Simulation summary

At the r2SCAN+rVV10 level, Ba$_2$YInSe$_5$ (Cmc2$_1$) shows an energy of formation of -1.9 eV/atom.
According to DFT-r2SCAN, Na$_4$HF$_3$ (Pm-3m) has an energy of formation of -2.3 eV/atom.
At the DFT-HSE06 level, ordered In$_{0.75}$Al$_{0.25}$P$_{0.75}$As$_{0.25}$ (R3m) shows an energy of formation of -0.4 eV/atom.
According to DFT-r2SCAN, TaWC$_2$ (P6$_3$/mmc) has an energy of formation of -0.2 eV/atom.
According to DFT-r2SCAN, VRuB$_2$ (Pmc2$_1$) has an energy of formation of -0.5 eV/atom.
At the DFT-HSE06 level, InB$_4$Sb$_5$ (Imm2) shows an energy of formation of 0.4 eV/atom.
According to DFT (LDA), TaPdCu$_4$ (F-43m) has an energy of formation of -0.1 eV/atom.
At the DFT-r2SCAN level, CeCuAsH (P-3m1) shows an energy of formation of -0.9 eV/atom.
At the optB88-vdW level, Pb2Nb2O3(SeO3)4 (C2/c) shows an energy of formation of -1.6 eV/atom.
According to PET-OMat-S (machine-learned potential), Ti$_4$MoAl$_3$ (P4/mmm) has an energy of formation of -0.3 eV/atom.
At the MS-PBEl level, K2InGaTe4 (C2) (remark: doubtful: it includes the strain energy of another functional's geometry) shows an energy of formation of -0.7 eV/atom.
According to r2SCAN+rVV10, Ba5AuP2O (Cmc21) has an energy of formation of -1.4 eV/atom.